When Y2ZrO5 (Cmcm) is calculated with MACE-MPA-0 (machine-learned potential), the conventional cell volume (Z = 4) is 515.4 Å³.

We ran GGA-PBEsol on Pb2CdS3 (P-3m1) and found that its conventional cell volume (Z = 1) is 141.5 Å³.

When Th2COF2 (P-4m2) is calculated with HSE06 hybrid DFT, the conventional cell volume is 97.38 Å³ and the number of formula units Z is 1.

When In3AlAs2Sb2 (Pmm2) is calculated with r2SCAN+SOC, the conventional cell volume is 241.3 Å³ and the number of formula units Z is 1.

We ran MS0 on Au4In2SnSb (Pmm2) and found that its conventional cell volume is 168.0 Å³, its number of atoms in the cell is 8 and its volume per atom is 21.00 Å³.

We ran r2SCAN+U on Cu3VO5 (P2/m) and found that its conventional cell volume (72 atoms) is 749.5 Å³.

When C14H18Ag2Cl4P2 (C2/m) is calculated with r2SCAN+D3(BJ), the conventional cell volume is 980.3 Å³ and the number of atoms in the cell is 80.

We ran GGA-PBEsol on SnGe2 (C2/m) and found that its conventional cell volume is 318.6 Å³, its number of formula units Z is 4 and its volume per atom is 26.55 Å³.

When MgFe2O4 (Cmcm) is calculated with r2SCAN+rVV10, the conventional cell volume is 268.5 Å³ and the number of formula units Z is 4.

We ran PET-OMat-S (machine-learned potential) on B1 LaSb and found that its conventional cell volume is 280.9 Å³ and its number of formula units Z is 4.

When HfCrN (P4/nmm) is calculated with GGA-PBEsol, the conventional cell volume (6 atoms) is 69.69 Å³ and the volume per atom is 11.62 Å³.

When MnSi2 (P4/mmm) is calculated with OFR2, the conventional cell volume (Z = 1) is 38.15 Å³ and the volume per atom is 12.72 Å³.

We ran GGA-PBE on ZrTiO4 (P2/c) and found that its conventional cell volume (12 atoms) is 157.3 Å³.

When NaMgHg2 (Fm-3m) is calculated with r2SCAN meta-GGA, the conventional cell volume (Z = 4) is 353.6 Å³ and the volume per atom is 22.10 Å³.

When HfW2Si2C5 (R3m) is calculated with GGA-PBEsol, the conventional cell volume (hexagonal axes) is 369.2 Å³ and the number of formula units Z is 3.

We ran r2SCAN meta-GGA on TiAg2Al5 (I4/mmm) and found that its conventional cell volume is 255.9 Å³ and its number of atoms in the cell is 16.

When LuThAl6 (P-6m2) is calculated with GGA-PBEsol, the conventional cell volume is 157.2 Å³, the number of atoms in the cell is 8 and the volume per atom is 19.65 Å³.

We ran r2SCAN meta-GGA on Ca12PbTi11(BO3)24 (P-1) and found that its conventional cell volume is 1264 Å³, its number of atoms in the cell is 120 and its volume per atom is 10.53 Å³.

When CaZrCo5Ni5 (Cmm2) is calculated with DFT-LDA, the conventional cell volume is 294.9 Å³, the number of formula units Z is 2 and the volume per atom is 12.29 Å³.

We ran r2SCAN+D3(BJ) on RbZnP (P-6m2) and found that its conventional cell volume (3 atoms) is 76.62 Å³ and its volume per atom is 25.54 Å³.

We ran r2SCAN+rVV10 on SrZrSiO5 (C2/c) and found that its conventional cell volume is 427.8 Å³ and its number of formula units Z is 4.

We ran PET-OMAD-S (machine-learned potential) on InYAl2N4 (P-42m) and found that its conventional cell volume is 106.5 Å³ and its number of formula units Z is 1.

When CsIn2 (Imma) is calculated with HSE06 hybrid DFT, the conventional cell volume is 446.0 Å³ and the number of atoms in the cell is 12.

We ran r2SCAN meta-GGA on CaPd3S4 (Pm-3n) and found that its conventional cell volume (Z = 2) is 295.7 Å³.